First-principles data

| formula | symmetry | functional | result |
|---|---|---|---|
| CaHfO3 | Imma | HSE06 | cell volume V (20 atoms) 255.5 Å³ |
| K2TaVO6 | Fm-3m, cubic | PBEsol | unit cell volume (40 atoms) 467.5 Å³; volume per atom 11.69 Å³ |
| Cu3SbS4 | P-43m, cubic | LDA | unit cell volume 147.1 Å³; number of formula units Z 1 |
| Ca4AsSe2Cl | I4/mmm, tetragonal | PBE0 | cell volume 419.8 Å³; number of formula units Z 2 |
| Mg2RuRh | Fm-3m, cubic | PBEsol | conventional cell volume 236.2 Å³; number of atoms in the cell 16; volume per atom 14.76 Å³ |
| NbAlF3 | Pm-3m | PBEsol | conventional cell volume 74.73 Å³; number of atoms in the cell 5; volume per atom 14.95 Å³ |
| YSc2AlN4 | R3m, rhombohedral | PBEsol | cell volume V (hexagonal axes, 24 atoms) 269.1 Å³ |
| KCoAsO4 | R-3, rhombohedral | r²SCAN | unit-cell volume (hexagonal axes) 627.1 Å³; number of atoms in the cell 42; volume per atom 14.93 Å³ |
| CaPt2AlSi | P4/nmm | PBEsol | volume of the conventional unit cell 176.9 Å³; number of formula units Z 2 |
| HfMo2ReS8 | P3m1, trigonal | PBE+D3(BJ) | cell volume V (Z = 1) 218.5 Å³ |
| Co2Ni2GeSi | P4mm, tetragonal | PBEsol | unit cell volume (6 atoms) 67.95 Å³; volume per atom 11.32 Å³ |
| stannite-type Ag2ZnSnS4 | - | vdW-DF2 | unit-cell volume 410.1 Å³; number of formula units Z 2 |
| KAgO2 | Pmmm, orthorhombic | MACE-MPA-0 (machine-learned potential) | unit cell volume 67.36 Å³; number of formula units Z 1 |
| Co14Pd | P42/mnm, tetragonal | r²SCAN | cell volume V (30 atoms) 338.7 Å³ |
| beta-Y2Si2O7 | - | r²SCAN | unit-cell volume (22 atoms) 287.0 Å³; volume per atom 13.04 Å³ |
| W8Sb16O47S | P1, triclinic | HSEsol | unit cell volume (72 atoms) 1017 Å³ |
| SrCuVF6 | P-31c, trigonal | PBE+U | unit cell volume 277.2 Å³; number of atoms in the cell 18 |
| RbBa2LuSi2O8 | C2/c, monoclinic | r²SCAN | volume of the conventional unit cell (Z = 4) 864.6 Å³ |
| Pt4Al7Sn | P-43m, cubic | PBEsol | cell volume (12 atoms) 212.1 Å³ |
| wurtzite LiCl | - | PBEsol | volume of the unit cell 80.48 Å³; number of atoms in the cell 4; volume per atom 20.12 Å³ |
| BeZnO2 | I-42d, tetragonal | SevenNet-0 (machine-learned potential) | conventional cell volume (Z = 4) 148.8 Å³ |
| Th2Ir2O7 | Fd-3m, cubic | r²SCAN | volume of the conventional unit cell 1154 Å³; number of formula units Z 8; volume per atom 13.11 Å³ |
| NiPdIn4 | P4/mmm, tetragonal | PET-OMat-S (machine-learned potential) | unit-cell volume (6 atoms) 128.1 Å³ |
| AcScGeO5 | C2/c | r²SCAN | volume of the conventional unit cell (32 atoms) 449.0 Å³; volume per atom 14.03 Å³ |
| Zn2BeS3 | Cmc21 | HSE06 | volume of the conventional unit cell 428.9 Å³; number of atoms in the cell 24 |
| CdIn2Se4 | I-42m, tetragonal | RPBE | volume of the conventional unit cell 445.1 Å³; number of formula units Z 2; volume per atom 31.79 Å³ |
| SnSi6CGe6 | Cm | PBEsol | unit-cell volume (28 atoms) 559.9 Å³; volume per atom 20.00 Å³ |
| Ba3GeO5 | I4/mcm, tetragonal | PET-OMat-S (machine-learned potential) | volume of the unit cell (Z = 4) 649.7 Å³ |
| Ta5V | Cmmm, orthorhombic | PBEsol | unit cell volume (Z = 2) 203.4 Å³; volume per atom 16.95 Å³ |
| InGeSb | R-3m | PET-OMAD-S (machine-learned potential) | volume of the conventional unit cell (hexagonal axes, Z = 6) 554.8 Å³ |
| B2Al4N5P | P3m1, trigonal | PET-OMat-S (machine-learned potential) | unit cell volume 127.3 Å³; number of atoms in the cell 12; volume per atom 10.61 Å³ |
| AuCuAl4 | I422, tetragonal | EAM (force field) | unit cell volume 207.2 Å³; number of formula units Z 2; volume per atom 17.26 Å³ |